1. Ba2ScAs2 (space group #72): r2SCAN+rVV10 average atomic basin volume of barium from Bader analysis 31.0 Å³, average atomic basin volume of scandium from Bader analysis 12.7 Å³, average atomic basin volume of arsenic from Bader analysis 43.0 Å³
2. (110)-oriented Ti3W surface (space group #225), outermost layer Ti3W, subsurface Ti3W: r2SCAN half the trace of the surface stress tensor (tensile positive) 0.8 N/m
3. ordered SrIn1.5Al0.5 (space group #8): r2SCAN volume-normalised absorption cross-section of a small spherical particle in water over 400–700 nm 11 μm²/μm³, volume-normalised absorption cross-section of a small spherical particle in water over 700–1350 nm 3.9 μm²/μm³
4. spinel MnFe2O4, neutral oxygen monovacancy, in the oxygen-rich limit: r2SCAN+U ΔE_f 4.55 eV
5. Li2TaO3 (space group #71): r2SCAN rms atomic displacement of lithium per Cartesian direction at 0 K 0.083 Å, rms atomic displacement of tantalum per Cartesian direction at 0 K 0.029 Å, rms atomic displacement of oxygen per Cartesian direction at 0 K 0.054 Å
6. Nb5Sn (space group Cmmm): LDA formation energy per atom -0.12 eV atom⁻¹
7. Mn2Cu4InSn (space group #166): r2SCAN Fermi-level density of states 0.25 per eV per atom
8. Ni6GeTe2 (space group I4mm), S substituting for Te (8-fold site), 1 in 8: HSE06 N(E) within ~0.4 eV of E_F 0.357 states/eV per atom
9. ScHf2 (space group #15): r2SCAN 3d-projected electron count per Sc site in the occupied bands 1.8, Sc 3d-band center vs. E_F (occupied states) -1.22 eV, 5d-projected electron count per Hf site in the occupied bands 3.1, Hf 5d-band center vs. E_F (occupied states) -1.35 eV
10. K2Sn2O3 (space group #199): r2SCAN+rVV10 G 21 GPa, Young's modulus (Y) 50 GPa
11. Mg4Ir7P6 (space group Im-3m): r2SCAN average atomic basin volume of magnesium from Bader analysis 5.2 Å³, average atomic basin volume of iridium from Bader analysis 18.5 Å³, average atomic basin volume of phosphorus from Bader analysis 15.8 Å³
12. SnNSe (space group #14): r2SCAN+rVV10 shifted to the HSE06 gap refractive index along a* (λ = 589 nm) 2.76, refractive index n_b at 589 nm 5.54, real part of the refractive index for E ∥ c at 589 nm 5.70
13. NaInBr4 (space group #19): r2SCAN+rVV10 (remark: without LO-TO splitting) highest optical phonon frequency at Γ 245 1/cm
14. Rb4TeHI (space group #107): PBEsol+D3(BJ) formation energy per atom -1.03 eV atom⁻¹
15. Ho2CuB4O10 (space group #14): r2SCAN net magnetic moment excluding 4f moments 1 μB per formula unit, magnetization μ₀M without 4f moments 0.076 T
16. Al4NP2As (space group #115): PBEsol (remark: doubtful) ⟨ε_∞⟩ 9.104, average lattice thermal conductivity at room temperature 19.61 W m-1 K-1, in-plane (⊥ c) lattice thermal conductivity at room temperature 23.29 W m-1 K-1, κ_L along the c axis at room temperature 12.26 W m-1 K-1, lattice thermal conductivity (κ_xx + κ_yy + κ_zz)/3 at room temperature with one isotope per element 19.61 W m-1 K-1, mean long-wavelength refractive index 3.017